Formula & Symmetry & Functional & Result \\
\hline
RuPt2Ag & P4/mmm & LAK & unit cell volume (Z = 1) 64.94 Å³ \\
RhTi$_2$Se$_4$ & C2/m & r2SCAN meta-GGA & unit cell volume 266.8 Å³; number of atoms in the cell 14 \\
YScCu$_2$ & P4/mmm & HSEsol & unit cell volume 74.28 Å³; number of formula units Z 1 \\
YCuOSe & P4/nmm & r2SCAN+rVV10 & unit cell volume 129.1 Å³; number of formula units Z 2 \\
YHfPt$_6$ & P4/mmm & HSE06 hybrid DFT & unit cell volume 132.0 Å³; number of atoms in the cell 8 \\
Bi$_2$Zn & I4/mmm & r2SCAN meta-GGA & unit cell volume (Z = 2) 167.1 Å³ \\
VCo$_2$Sn & Fm-3m & DFT (PBEsol) & unit cell volume 208.8 Å³; number of formula units Z 4; volume per atom 13.05 Å³ \\
TlCrSe$_2$ & R-3m & r2SCAN meta-GGA & unit cell volume (hexagonal axes, Z = 3) 283.2 Å³ \\
K$_2$LiPaO$_4$ & P2/m & r2SCAN meta-GGA & unit cell volume 123.0 Å³; number of atoms in the cell 8; volume per atom 15.38 Å³ \\
FeRh$_2$In & Fm-3m & DFT-LDA & unit cell volume 228.1 Å³; number of atoms in the cell 16 \\
La$_8$Al$_2$Ge & C2/m & DFT (PBEsol) & unit cell volume (Z = 2) 647.9 Å³ \\
MgInGaTe$_4$ & I-4 & r2SCAN meta-GGA & unit cell volume (Z = 2) 478.2 Å³ \\
BeWO$_4$ & F-43m & r2SCAN meta-GGA & unit cell volume (Z = 4) 476.4 Å³ \\
La$_3$CuSiSe$_7$ & P6$_3$ & vdW-DF3-opt1 & unit cell volume (24 atoms) 596.6 Å³ \\
CaYNi$_2$O$_4$ & P4/mmm & r2SCAN meta-GGA & unit cell volume 91.44 Å³; number of atoms in the cell 8 \\
Zr$_3$Sc$_2$Zn & P4/mmm & HSE06 hybrid DFT & unit cell volume (6 atoms) 133.1 Å³ \\